Simulation summary

crystal & symmetry & functional & modulus of elasticity in shear [GPa] & modulus of elasticity [GPa] & Poisson coefficient & density ρ [g/cm^3] & bulk modulus B [GPa] & elastic anisotropy index Aᵁ \\
\hline
cubic InGa₃N₄ & P4̄3m, No. 215 & r2SCAN & 91.9 & 235 & 0.28 & 6.39 & 179 & 1.0 \\
rhombohedral Sr₃Ir₇Ga₂ & R3̄m, No. 166 & r2SCAN & 68.6 & 181 & 0.32 & 13.2 & 165 & 0.24 \\